Computed values

Rb2LiVS4 (space group Fddd) by r²SCAN+rVV10 → magnitude of the Li quadrupole coupling constant 0.050 MHz, maximum lithium nuclear quadrupole resonance (NQR) frequency 0.026 MHz, V-site V_zz 0.57 ×10²¹ V/m², quadrupole asymmetry parameter for vanadium 0.30, magnitude of the V quadrupole coupling constant 0.717 MHz, maximum vanadium nuclear quadrupole resonance (NQR) frequency 0.152 MHz
CsO2 (space group C2/m) by r2SCAN → magnitude of the O quadrupole coupling constant 14.9 MHz, maximum oxygen nuclear quadrupole resonance (NQR) frequency 4.03 MHz
Ni6Cu2Ga (space group P42/mnm, tetragonal) by r2SCAN → magnitude of the Ga quadrupole coupling constant 7.71 MHz, maximum gallium nuclear quadrupole resonance (NQR) frequency 3.97 MHz
Mn4InGeC2 (space group P-6m2, hexagonal) by r2SCAN → magnitude of the Ge quadrupole coupling constant 59.6 MHz, maximum germanium nuclear quadrupole resonance (NQR) frequency 9.94 MHz, C-site V_zz 0.65 ×10²¹ V/m², quadrupole asymmetry parameter for carbon 0.00
Y2RhPd (space group P4/mmm, tetragonal) by r2SCAN → magnitude of the Pd quadrupole coupling constant 11.8 MHz, maximum palladium nuclear quadrupole resonance (NQR) frequency 3.54 MHz
Zr3BN (space group Cmcm) by r2SCAN → magnitude of the N quadrupole coupling constant 0.416 MHz, maximum nitrogen nuclear quadrupole resonance (NQR) frequency 0.326 MHz
CsRbMgI4 (space group P21/m) by r²SCAN+rVV10 → magnitude of the Rb quadrupole coupling constant 7.30 MHz, maximum rubidium nuclear quadrupole resonance (NQR) frequency 3.77 MHz, Mg-site V_zz -0.25 ×10²¹ V/m², quadrupole asymmetry parameter for magnesium 0.04, magnitude of the Mg quadrupole coupling constant 1.20 MHz, maximum magnesium nuclear quadrupole resonance (NQR) frequency 0.361 MHz
Sc2Mn3Ni (space group P63/mmc, hexagonal) by r2SCAN → magnitude of the Mn quadrupole coupling constant 19.9 MHz, maximum manganese nuclear quadrupole resonance (NQR) frequency 5.86 MHz, Ni-site V_zz 2.09 ×10²¹ V/m², quadrupole asymmetry parameter for nickel 0.67, magnitude of the Ni quadrupole coupling constant 8.17 MHz, maximum nickel nuclear quadrupole resonance (NQR) frequency 4.38 MHz
NaMo(SO4)2 (space group P-3, trigonal) by r²SCAN+U → magnitude of the Mo quadrupole coupling constant 1.86 MHz, maximum molybdenum nuclear quadrupole resonance (NQR) frequency 0.559 MHz, S-site V_zz -3.72 ×10²¹ V/m², quadrupole asymmetry parameter for sulfur 0.00, magnitude of the S quadrupole coupling constant 6.24 MHz, maximum sulfur nuclear quadrupole resonance (NQR) frequency 3.12 MHz
C5H13ClN2O2S (space group P21/m, monoclinic) by r²SCAN+rVV10 → magnitude of the S quadrupole coupling constant 5.77 MHz, maximum sulfur nuclear quadrupole resonance (NQR) frequency 3.01 MHz, Cl-site V_zz 3.59 ×10²¹ V/m², quadrupole asymmetry parameter for chlorine 0.05, magnitude of the Cl quadrupole coupling constant 7.09 MHz, maximum chlorine nuclear quadrupole resonance (NQR) frequency 3.54 MHz
SbN2Se2 (space group C2/m, monoclinic) by r²SCAN+rVV10 → magnitude of the N quadrupole coupling constant 5.65 MHz, maximum nitrogen nuclear quadrupole resonance (NQR) frequency 4.25 MHz
GaMo4Se4S4 (space group F-43m) by r2SCAN → magnitude of the S quadrupole coupling constant 8.11 MHz, maximum sulfur nuclear quadrupole resonance (NQR) frequency 4.09 MHz